Simulation summary

MS-B86bl run on Sc4As3Se (space group Cmmm, no. 65) finished: cell volume = 332.8 Å³, number of formula units Z = 2